First-principles data

1. Cs2CuFeBr6 in I4/mmm: r²SCAN+U+rVV10 shifted to the HSE06 gap refractive index extrapolated to infinite wavelength 2.64, clamped-ion dielectric permittivity ε(∞) 6.95, birefringence Δn at long wavelengths 0.580, birefringence value (Δn) at λ = 589 nm 1.256, direct optical absorption onset E_onset at 1 μm⁻¹ 1.61 eV
2. SrCuScSeS2 in Cmcm, no. 63: r²SCAN shifted to the HSE06 gap refractive index extrapolated to infinite wavelength 2.58, clamped-ion dielectric permittivity ε(∞) 6.64, real refractive index (589 nm) 2.82, birefringence Δn at long wavelengths 0.183, birefringence value (Δn) at λ = 589 nm 0.272, direct optical absorption onset E_onset at 1 μm⁻¹ 2.43 eV
3. Na3LaSm2Se6 in C2/m: r²SCAN+rVV10 shifted to the HSE06 gap refractive index extrapolated to infinite wavelength 2.38, clamped-ion dielectric permittivity ε(∞) 5.64, real refractive index (589 nm) 2.54, birefringence Δn at long wavelengths 0.132, birefringence value (Δn) at λ = 589 nm 0.175, constringence 10
4. sulvanite-type copper niobium selenide: r²SCAN shifted to the HSE06 gap refractive index extrapolated to infinite wavelength 2.69, clamped-ion dielectric permittivity ε(∞) 7.25, real refractive index (589 nm) 2.98, direct optical absorption onset E_onset at 1 μm⁻¹ 2.79 eV, computed optical absorption onset relative to Eg 0.59 eV, direct optical absorption onset E_onset at 10 μm⁻¹ 2.97 eV
5. C20H28MgNa2O26 in C2/m: r²SCAN+rVV10 shifted to the HSE06 gap refractive index extrapolated to infinite wavelength 1.68, clamped-ion dielectric permittivity ε(∞) 2.83, real refractive index (589 nm) 1.73, birefringence Δn at long wavelengths 0.334, birefringence value (Δn) at λ = 589 nm 0.375, constringence 19
6. MgCo3FeO8 in C2/m, no. 12: r²SCAN+U shifted to the HSE06 gap refractive index extrapolated to infinite wavelength 2.43, clamped-ion dielectric permittivity ε(∞) 5.92, real refractive index (589 nm) 2.69, birefringence Δn at long wavelengths 0.459, direct optical absorption onset E_onset at 1 μm⁻¹ 2.34 eV
7. LiBa3Ru2O9 in Cmcm: r²SCAN shifted to the HSE06 gap refractive index extrapolated to infinite wavelength 3.12, clamped-ion dielectric permittivity ε(∞) 9.71, real refractive index (589 nm) 3.36, birefringence Δn at long wavelengths 1.129, birefringence value (Δn) at λ = 589 nm 0.987, direct optical absorption onset E_onset at 1 μm⁻¹ 0.76 eV
8. RaGeTeO6 in P-6c2, no. 188: r²SCAN shifted to the HSE06 gap refractive index extrapolated to infinite wavelength 1.80, clamped-ion dielectric permittivity ε(∞) 3.23, real refractive index (589 nm) 1.82, birefringence Δn at long wavelengths 0.019, birefringence value (Δn) at λ = 589 nm 0.021, constringence 48
9. Cu6OF11 in P1, no. 1: r²SCAN shifted to the HSE06 gap refractive index extrapolated to infinite wavelength 2.01, clamped-ion dielectric permittivity ε(∞) 4.04, real refractive index (589 nm) 2.59, birefringence Δn at long wavelengths 0.308, birefringence value (Δn) at λ = 589 nm 0.658, direct optical absorption onset E_onset at 1 μm⁻¹ 2.10 eV
10. alpha-niobium dioxide in I41/a, no. 88: r²SCAN shifted to the HSE06 gap refractive index extrapolated to infinite wavelength 2.89, clamped-ion dielectric permittivity ε(∞) 8.37, real refractive index (589 nm) 2.82, birefringence Δn at long wavelengths 0.283, birefringence value (Δn) at λ = 589 nm 0.666, direct optical absorption onset E_onset at 1 μm⁻¹ 1.71 eV [experiment: electronic permittivity = 7.2 (low-temperature phase (distorted rutile), in the basal plane, 298 K, IR reflectance oscillator fit)]
11. HgGe2S2 in R-3m, no. 166: r²SCAN+rVV10 shifted to the HSE06 gap refractive index extrapolated to infinite wavelength 3.71, clamped-ion dielectric permittivity ε(∞) 13.8, real refractive index (589 nm) 4.38, birefringence Δn at long wavelengths 0.455, birefringence value (Δn) at λ = 589 nm 0.557, direct optical absorption onset E_onset at 1 μm⁻¹ 1.16 eV
12. Ca5GeSb2 in Pnma: r²SCAN+rVV10 shifted to the HSE06 gap refractive index extrapolated to infinite wavelength 3.31, clamped-ion dielectric permittivity ε(∞) 10.9, real refractive index (589 nm) 4.21, birefringence Δn at long wavelengths 0.176, birefringence value (Δn) at λ = 589 nm 0.346, direct optical absorption onset E_onset at 1 μm⁻¹ 1.16 eV